Simulation summary

compound & space group & functional & remark & result \\
\hline
Sr2Ca17 & R-3m & r2SCAN meta-GGA & - & magnetic moment 0.83 μB per formula unit \\
K2NaInF6 & Fm-3m & GGA-PBE & - & magnetic moment per formula unit 0.00 μB \\
Sn$_{2}$GeO$_{4}$ & Pc & r2SCAN+rVV10 & - & total magnetic moment 0.00 μB per formula unit \\
Ta(BF4)F4 & C2/m & r2SCAN meta-GGA & - & total magnetic moment per formula unit 0.00 μB \\
CrZr$_{4}$N$_{5}$ & R$\bar{3}$m & BEEF-vdW & another spin order may be lower & magnetic moment per formula unit 2.06 μB \\
Ni$_{2}$O$_{5}$P & I4$_{1}$/amd & r2SCAN meta-GGA & the magnetic order is undecided & net moment 0.00 μB/formula unit \\
SnZrSc & P6$_{3}$/mmc & r2SCAN meta-GGA & the magnetic order is undecided & magnetic moment per formula unit 0.61 μB \\
NaTiO(PO4) & Pnma & r2SCAN meta-GGA & - & magnetic moment per formula unit 0.00 μB \\
rutile NiF$_{2}$ & P4$_{2}$/mnm & OFR2 & in its own antiferromagnetic order & total magnetic moment per formula unit 0.00 μB \\
SrS & P6$_{3}$/mmc & r2SCAN meta-GGA & - & net magnetic moment 0.00 μB/formula unit \\
Sc2CHF & P3m1 & r2SCAN+rVV10 & - & net magnetic moment per formula unit 0.00 μB \\
Cr2RhAu5 & I4/mmm & WC & another spin order may be lower & magnetic moment 8.06 μB/formula unit \\